Calculations on Ag₆AsPSe₈ (space group Pm) with HSE03 yield a calculated bandgap of 0.92 eV.